Calculated properties

ScPo [P6_3/mmc, #194] by PBEsol → net spin moment 0.00 μ_B/atom
Sr3LaFe4O12 [Im-3m, #229] by r2SCAN+U → net spin moment 0.85 μ_B/atom
Cu7Zn4Ge [P-1] by r2SCAN+rVV10 → net spin moment 0.00 μ_B/atom
Nb2Fe [P-3m1], on the lattice of Nb2Ru by HSE06 → net spin moment 0.52 μ_B/atom